First-principles data

Ibam SiSe2(110) on Immm Na2PtO2(011) by r2SCAN+rVV10 → W_sep 0.32 J/m2, minimum atom–atom distance between film and substrate 2.94 angstrom, potential step due to the interface dipole 1.48 eV
Zn2V2O7(021) grown on Sr2Ge(001) by r2SCAN+rVV10 → W_sep 1.73 J/m2, minimum atom–atom distance between film and substrate 1.95 angstrom, potential step due to the interface dipole 3.07 eV